Simulation summary

PBEsol0 run on Sr4AsP in Cmcm finished: unit cell volume = 744.4 Å³, number of formula units Z = 4